DFT results

Within r2SCAN+rVV10, Cu2PuCl8 in P-1, #2 is found to have a hole mass within layers of 4.7 m_e, a hole density of states mass of 4.2 m_e, an effective density of valence states at 300 K of 2.2e+20 per cm³, a distance to the next valence band of its spin of 0.06 eV and a distance to the valence top of the other spin of 0.17 eV.